Computed values

With r2SCAN, we obtain for U5K8Cs2O20 (#87) an electronic permittivity of 3.65.
Calculations on WHg2O4 (#15) with r2SCAN yield an electronic permittivity of 5.85.
Calculations on K2TeS2 (#36) with r2SCAN yield an electronic permittivity of 5.72.
Calculations on ScBiPo3 (C2/m) with r2SCAN yield an electronic permittivity of 19.48.